Calculated properties

We ran HSE06 on the Nb-Co-Mo compound NbCoMo4 (Cmm2) and found that its cell volume V is 178.0 Å³, its number of formula units Z is 2 and its volume per atom is 14.84 Å³.

We ran PBEsol on the Mg-Sc-Pd compound MgSc2Pd3 (P4/mmm) and found that its unit cell volume (6 atoms) is 101.2 Å³.

When copper difluoride (Pna21) is calculated with r2SCAN, the volume of the unit cell is 135.7 Å³, the number of atoms in the cell is 12 and the volume per atom is 11.31 Å³.

We ran r2SCAN on ordered YCd0.5Mg0.25Zn0.25AsO (I-42m) and found that its unit-cell volume is 588.5 Å³ and its number of atoms in the cell is 32.

We ran LDA on KMnCO3F (P-6m2) (remark: not the ground state) and found that its volume of the unit cell (7 atoms) is 85.86 Å³.

When BaTi2P2O (P4/mmm) is calculated with r2SCAN, the volume of the unit cell is 114.4 Å³ and the number of atoms in the cell is 6.

We ran r2SCAN on the Ta-W compound Ta3W5 (Im-3m) and found that its cell volume V is 264.5 Å³ and its number of formula units Z is 2.

When aluminum(III) oxide (R-3m) is calculated with r2SCAN, the unit cell volume (hexagonal axes) is 162.8 Å³ and the number of atoms in the cell is 15.

We ran r2SCAN+D3(BJ)-ATM on rubidium lithium indium chloride (RbLi2InCl6) (R-3) and found that its unit cell volume (hexagonal axes, Z = 3) is 821.8 Å³.

We ran PBE+D3(BJ) on TiSn2PtS8 (P2/m) and found that its cell volume V is 242.4 Å³ and its number of formula units Z is 1.

When ZrTeSe4 (P2/m) is calculated with rev-vdW-DF2, the unit-cell volume is 160.9 Å³ and the number of atoms in the cell is 6.

We ran MACE-MPA-0 (machine-learned potential) on the Sr-In-Pb compound SrInPb (Pnma) and found that its unit cell volume (12 atoms) is 396.8 Å³.